Calculated properties

With r²SCAN+rVV10, we obtain for Ga(SO4)F (space group C2/c) a net magnetic moment of 0.00 μB/formula unit.
Calculations on La2RuAlO6 (space group Fm-3m) with PBE (remark: another spin order may be lower) yield a magnetic moment of 0.93 μB per formula unit.
Calculations on Mo2CoGe (space group F-43m) with r2SCAN (remark: another spin order may be lower) yield a magnetic moment of 1.11 μB/formula unit.
With r2SCAN, we obtain for LiMn8N12 (space group P-6m2) a magnetic moment of 4.25 μB/formula unit.
With HSE06+D3, we obtain for Pb2HgO2Cl2 (space group C2/m) a magnetic moment per formula unit of 0.00 μB.
Calculations on Rb2AgAuCl4 (space group Fmmm) with r²SCAN+rVV10 yield a M_tot per f.u. of 0.00 Bohr magnetons.
Calculations on Ti4Pt2B9 (space group P3m1) with r2SCAN yield a magnetic moment of 0.00 μB per formula unit.
Calculations on CaLaLuO2F4 (space group P3m1) with r2SCAN yield a net magnetic moment of 0.00 μB per formula unit.
Calculations on K2MgSiO4 (space group Pca21) with r²SCAN+rVV10 yield a magnetic moment of 0.00 μB/formula unit.
With HSE06, we obtain for Sr2MnO3 (space group Immm) a total magnetic moment per formula unit of 3.44 μB.
With r²SCAN+rVV10, we obtain for Nb2B (space group I4/mcm) a net magnetic moment of 0.00 μB/formula unit.
With r²SCAN+U, we obtain for SnW2O6 (space group P42/mnm) a magnetic moment per formula unit of 0.00 μB.